{"compound": "Hf3Zr2S9Se", "space_group": "P3m1", "system": "Cl substituting for S (site 7 of 9), 1 in 27", "method": "HSE06+D3(BJ)", "remark": "doubtful: the moment doesn't fit the electron count, so bands are partly filled on this k-mesh", "computed widest DOS gap near the Fermi level E_F [eV]": 0.887, "computed highest occupied to lowest unoccupied eigenvalue gap [eV]": 0.000, "cell spin magnetic moment [Bohr magnetons]": 0.500, "largest local spin magnetic moment μ_spin [Bohr magnetons]": 0.115}
{"compound": "MgHgSeS", "space_group": "#160", "method": "r2SCAN+rVV10", "total magnetic moment per atom [μB per atom]": 0.00}
{"compound": "KCuPuTe3", "space_group": "#63", "method": "r2SCAN+rVV10", "ΔH_f [eV atom⁻¹]": -0.99}
{"compound": "Sr3GeO5", "space_group": "#160", "method": "r2SCAN+rVV10", "volume [Å^3/atom]": 15.2}
{"compound": "HfGa2-type TiAl2", "method": "r2SCAN meta-GGA", "ħω_p,a [eV]": 3.7, "plasma frequency ω_p along c [eV]": 2.7}
{"compound": "C11H16Cl2N2OPdS", "space_group": "#2", "method": "r2SCAN+rVV10", "energy above the convex hull [meV atom⁻¹]": 242, "energy of cohesion [eV atom⁻¹]": 4.44, "density [g/cc]": 2.00}
{"compound": "ThAl", "space_group": "#63", "method": "r2SCAN meta-GGA", "average Th Bader charge [e]": 1.08, "average Al Bader charge [e]": -1.08}
{"compound": "Mg2CuAl3", "space_group": "#194", "method": "r2SCAN meta-GGA", "reflectance at 450 nm [%]": 78, "reflectance at 550 nm [%]": 77, "reflectance at 633 nm [%]": 76, "reflectance at 650 nm [%]": 75}